crystal; space group; system; functional; result
tetragonal VW8; I4/mmm; shear strain of +5.4% between the [100] and [001] directions; r2SCAN meta-GGA; "mean nearest-neighbour (NN) spacing 2.669 Å; shortest V–neighbor distance in the first coordination shell 2.664 Å; distance from V to its farthest first-shell neighbor 2.766 Å"
orthorhombic BaS3; P21212; -; r²SCAN+rVV10; "phonon contribution to the Helmholtz free energy (T = 50 K) 33 meV per atom; phonon contribution to the Helmholtz free energy (T = 100 K) 28 meV per atom; phonon contribution to the Helmholtz free energy (T = 200 K) 6 meV per atom; phonon contribution to the Helmholtz free energy (T = 298 K) -26 meV per atom; phonon contribution to the Helmholtz free energy (T = 600 K) -166 meV per atom; phonon contribution to the Helmholtz free energy (T = 1000 K) -410 meV per atom"